DFT results

monoclinic scandium aluminum germanide Sc₂AlGe (P2₁/m, monoclinic); r2SCAN meta-GGA; Sc 3d contribution to N(EF) in states per eV per Sc atom 0.91; Al 3p contribution to N(EF) in states per eV per Al atom 0.27; Ge 4s contribution to N(EF) in states per eV per Ge atom 0.008; Ge 4p contribution to N(EF) in states per eV per Ge atom 0.15
orthorhombic Sr₃Mg₆In₅ intermetallic (Immm, orthorhombic); r2SCAN meta-GGA; Sr 4d contribution to N(EF) in states per eV per Sr atom 0.60; In 5s contribution to N(EF) in states per eV per In atom 0.047; In 5p contribution to N(EF) in states per eV per In atom 0.78
monoclinic titanium niobium selenide Ti₂NbSe₄ (C2/m, monoclinic); r2SCAN meta-GGA; Ti 3d contribution to N(EF) in states per eV per Ti atom 0.87; Nb 4d contribution to N(EF) in states per eV per Nb atom 0.49; Se 4p contribution to N(EF) in states per eV per Se atom 0.078
triclinic Ag₆Zn₃Ga₂ intermetallic (P1̄, triclinic); r2SCAN meta-GGA; Ag 4d contribution to N(EF) in states per eV per Ag atom 0.044; Zn 3d contribution to N(EF) in states per eV per Zn atom 0.006; Ga 4s contribution to N(EF) in states per eV per Ga atom 0.076; Ga 4p contribution to N(EF) in states per eV per Ga atom 0.42
tetragonal nickel bismuth sulfide Ni₂BiS (I4̄2d, tetragonal); r2SCAN meta-GGA; Ni 3d contribution to N(EF) in states per eV per Ni atom 0.28; Bi 6s contribution to N(EF) in states per eV per Bi atom 0.016; Bi 6p contribution to N(EF) in states per eV per Bi atom 0.43; S 3p contribution to N(EF) in states per eV per S atom 0.11
monoclinic Ca₂AgAl₆ intermetallic (C2/m, monoclinic); r2SCAN meta-GGA; Ca 3d contribution to N(EF) in states per eV per Ca atom 0.38; Ag 4d contribution to N(EF) in states per eV per Ag atom 0.072; Al 3p contribution to N(EF) in states per eV per Al atom 0.26
monoclinic Ca₃Zn₄Ga₂ intermetallic (C2/m, monoclinic); r2SCAN meta-GGA; Ca 3d contribution to N(EF) in states per eV per Ca atom 0.56; Zn 3d contribution to N(EF) in states per eV per Zn atom 0.009; Ga 4s contribution to N(EF) in states per eV per Ga atom 0.026; Ga 4p contribution to N(EF) in states per eV per Ga atom 0.42
rhombohedral magnesium palladium arsenide Mg₃Pd₄As (R3̄m, rhombohedral); r2SCAN meta-GGA; Pd 4d contribution to N(EF) in states per eV per Pd atom 0.18; As 4s contribution to N(EF) in states per eV per As atom 0.066; As 4p contribution to N(EF) in states per eV per As atom 0.36
orthorhombic silver bismuth telluride Ag₃BiTe₄ (Pmn2₁, orthorhombic); r2SCAN+rVV10; Ag 4d contribution to N(EF) in states per eV per Ag atom 0.22; Bi 6s contribution to N(EF) in states per eV per Bi atom 0.28; Bi 6p contribution to N(EF) in states per eV per Bi atom 0.080; Te 5s contribution to N(EF) in states per eV per Te atom 0.008; Te 5p contribution to N(EF) in states per eV per Te atom 1.01
orthorhombic Cu₁₄AuZn intermetallic (Amm2, orthorhombic); r2SCAN meta-GGA; Cu 3d contribution to N(EF) in states per eV per Cu atom 0.094; Au 5d contribution to N(EF) in states per eV per Au atom 0.084; Zn 3d contribution to N(EF) in states per eV per Zn atom 0.007
monoclinic lanthanum iron silicide La₃FeSi₃ (C2/m, monoclinic); r2SCAN meta-GGA; La 5d contribution to N(EF) in states per eV per La atom 0.53; La 4f contribution to N(EF) in states per eV per La atom 0.058; Fe 3d contribution to N(EF) in states per eV per Fe atom 0.95; Si 3p contribution to N(EF) in states per eV per Si atom 0.14
monoclinic Ba₂MgIn₃ intermetallic (Cm, monoclinic); r2SCAN meta-GGA; Ba 5d contribution to N(EF) in states per eV per Ba atom 0.50; In 5s contribution to N(EF) in states per eV per In atom 0.024; In 5p contribution to N(EF) in states per eV per In atom 0.49
Rb6PbF12 (R-3); r2SCAN meta-GGA; Pb 6s contribution to N(EF) in states per eV per Pb atom 0.00; Pb 6p contribution to N(EF) in states per eV per Pb atom 0.00; F 2p contribution to N(EF) in states per eV per F atom 1.18
tetragonal copper zinc phosphide Cu₅ZnP (P4/mmm, tetragonal); r2SCAN meta-GGA; Cu 3d contribution to N(EF) in states per eV per Cu atom 0.14; Zn 3d contribution to N(EF) in states per eV per Zn atom 0.004; P 3p contribution to N(EF) in states per eV per P atom 0.51
rhombohedral Sc₃Ir₄Ga intermetallic (R3̄m, rhombohedral); r2SCAN meta-GGA; Sc 3d contribution to N(EF) in states per eV per Sc atom 0.010; Ir 5d contribution to N(EF) in states per eV per Ir atom 0.014; Ga 4s contribution to N(EF) in states per eV per Ga atom 0.001; Ga 4p contribution to N(EF) in states per eV per Ga atom 0.037
rhombohedral Sr₃Mg₂Zn₇ intermetallic (R3̄m, rhombohedral); r2SCAN meta-GGA; Sr 4d contribution to N(EF) in states per eV per Sr atom 0.77; Zn 3d contribution to N(EF) in states per eV per Zn atom 0.006